r²SCAN+rVV10 run on C4H4N2O2 (No. 61) finished: electron band mass = 2.40 mₑ
r²SCAN run on Hg2MgZn3S6 (Pm) finished: electron band mass = 0.16 mₑ
r²SCAN run on HfCu3Zn (P21/m) finished: mean atomic volume = 13.9 Å3/atom
r²SCAN run on Nb3V3Ir2 (R32) finished: G = 116 GPa, modulus of elasticity = 299 GPa, Poisson's ratio = 0.29, crystal density = 11.1 g/cc, B = 241 GPa, elastic anisotropy index Aᵁ = 0.33
MACE-MPA-0 (machine-learned potential) run on In2Ga2S5Se (C2), -4.5% uniaxial strain along [100], other dimensions held finished: minimum optical phonon frequency ω_min at the Γ point (imaginary modes negative) = 49.34 1/cm
r²SCAN run on La2Pd2Ga (No. 12) finished: mean Bader charge on lanthanum atoms = 1.37 e, mean Bader charge on palladium atoms = -1.28 e, mean Bader charge on gallium atoms = -0.19 e
r²SCAN+U run on NaFeCmWO6 (No. 4) finished: mean Bader charge on sodium atoms = 0.89 e, mean Bader charge on iron atoms = 1.52 e, mean net Bader charge per curium atom = 2.14 e, mean Bader charge on tungsten atoms = 3.15 e, mean Bader charge on oxygen atoms = -1.28 e
r²SCAN+rVV10 run on Cs2CdGeS4 (No. 70) finished: mean Bader charge on cesium atoms = 0.84 e, mean Bader charge on cadmium atoms = 0.84 e, mean Bader charge on germanium atoms = 1.41 e, mean Bader charge on sulfur atoms = -0.98 e
r²SCAN+rVV10 with HSE06 band edges run on WSi2(110)/1L-MoSSe (Se side down) (remark: this method failed a lab check: a barrier's change between two contacts, against spectra) finished: electron injection barrier = 0.699 eV, hole injection barrier = 1.25 eV
HSE run on TaMoNiAl (F-43m), (110) surface, 4.3 Å film finished: calculated band-gap energy = 0.00 eV
r²SCAN shifted to the HSE06 gap run on Li6GeBr8 (No. 225) finished: direct absorption edge (α = 10 μm⁻¹) = 4.29 eV, linear absorption coefficient (direct transitions, 589 nm) = 0.00 per μm, ideal solar cell efficiency η (thickness L = 0.5 μm, direct absorption) = 0.0 %
r²SCAN+rVV10 run on tetragonal HfO2(100) covered by KHgF3(110) finished: ideal work of separation = 1.83 J m-2, minimum interfacial distance = 2.02 angstrom, dipole-induced potential shift at the interface = 0.36 eV
r²SCAN+rVV10 run on Zn2TeSe (P-4m2) finished: pressure shift rate of the highest-frequency vibrational mode = 7.4 cm-1/GPa, mode Grüneisen parameter of the highest-frequency phonon = 2.24, lowest mode Grüneisen parameter γi, excluding modes below 50 cm-1 = -1.4, bulk modulus = 59 GPa
r²SCAN+rVV10 run on BeSn2F6 (C2/c) finished: mean atomic volume = 14.9 Å3/atom
PBEsol with spin–orbit coupling run on Sb2AsTe (No. 166) finished: plasma frequency = 9.0 eV, rms Fermi velocity = 1.17 ×10⁶ m/s, N(EF) for both spins = 0.60 per eV per atom, electron-phonon coupling parameter λep = 1.09, electron–phonon transport coupling constant λtr = 1.32, phonon energy ħω where cumulative λtr(ω) reaches λtr/2 = 9.5 meV
r²SCAN run on CaAu3Sn (No. 129) finished: mean Bader charge on calcium atoms = 1.49 e, mean Bader charge on gold atoms = -0.58 e, mean Bader charge on tin atoms = 0.25 e
r²SCAN run on Sc2NiInO6 (No. 146) finished: crystal density = 5.251 g/cc, average nearest-neighbour interatomic distance = 2.020 angstrom, unit-cell parameter a = 5.273 angstrom, cell parameter along the c axis = 14.16 angstrom, average nearest-neighbor distance at the 6-coordinate In site = 2.187 angstrom
r²SCAN run on HfPdZn (No. 123) finished: electronic density of states at the Fermi level N(EF) = 0.29 per eV per atom
GGA-PBEsol run on BeMn2Se2Te (P3m1) (remark: not the ground state) finished: bulk modulus = 52 GPa
r²SCAN+SOC run on KAcPb2Se4 (No. 139) finished: heat of formation = -1.31 eV/atom
r²SCAN run on NiAs-type TiAs (No. 194) finished: G = 73 GPa, modulus of elasticity = 183 GPa
r²SCAN with HSE06 band edges run on θ-Al2O3, point defect S_O, site 4i at 0.16 0 0.61, in the growth that favours it most (remark: further charges may be stable) finished: formation energy at the VBM for charge state +4 = -2.25 eV, formation energy at the VBM for charge state +3 = -1.42 eV, formation energy at the VBM for charge state +2 = -0.93 eV, formation energy at the VBM for charge state +1 = 0.22 eV, formation energy at the VBM for charge state 0 = 1.57 eV
r²SCAN+rVV10 run on La2SiO5(100) covered by Sb2Te(0001) finished: minimum interfacial distance = 3.07 angstrom, dipole-induced potential shift at the interface = 0.54 eV
r²SCAN run on NbV2Ga4 (No. 139) finished: electronic density of states at the Fermi level N(EF) = 0.43 per eV per atom